Computed values

With r2SCAN, we obtain for intermetallic CaYIr (space group C2/m) an imaginary dielectric function ε2 (interband only) at 0.5 eV of 29, an imaginary dielectric function ε2 (interband only) at 0.75 eV of 28, an imaginary dielectric function ε2 (interband only) at 1 eV of 22, an imaginary dielectric function ε2 (interband only) at 1.25 eV of 20, an imaginary dielectric function ε2 (interband only) at 1.5 eV of 19 and an imaginary dielectric function ε2 (interband only) at 2 eV of 16.